Computed values

LiPdCrO4 (#10); r²SCAN+DMFT at 600 K with no U on the anions, paramagnetic, at long wavelengths; static electronic refractive index (DFT+DMFT) 2.67